First-principles data

Within DFT (r2SCAN), Ba2Y3Si2O8F5 (Pba2, no. 32) is found to have an isochoric heat capacity (50 K) of 74 J/(mol K), an isochoric heat capacity (100 K) of 186 J/(mol K), an isochoric heat capacity (200 K) of 320 J/(mol K), an isochoric heat capacity (298 K) of 386 J/(mol K), an isochoric heat capacity (600 K) of 460 J/(mol K) and an isochoric heat capacity (1000 K) of 484 J/(mol K).